PBEsol gives cotunnite-type stannous chloride (#62) a unit-cell volume of 303.2 Å³ and a number of formula units Z of 4. PET-OMat-S (machine-learned potential) predicts that Mn₂Pd₆Ag (#12) (remark: not the ground state) has a volume of the conventional unit cell (18 atoms) of 278.5 Å³. LDA predicts that Ti₂Ag (#139) has a unit cell volume (Z = 2) of 96.06 Å³ and a volume per atom of 16.01 Å³. PET-MAD-S 1.6+D3(BJ) (machine-learned potential) gives YSc₂InN₄ (#12) a unit-cell volume of 197.7 Å³ and a number of atoms in the cell of 16. r2SCAN predicts that Ga2P3H3 (Cc) has a volume of the unit cell of 530.9 Å³ and a number of atoms in the cell of 32. r2SCAN predicts that Zr₃Si₂C₂ (#194) has a unit cell volume of 223.0 Å³ and a number of atoms in the cell of 14. HSEsol+SOC predicts that SnSi₃Ge₂N₈ (#6) has a volume of the unit cell (14 atoms) of 164.7 Å³. PBEsol gives wurtzite aluminum phosphide a unit cell volume (Z = 2) of 82.11 Å³.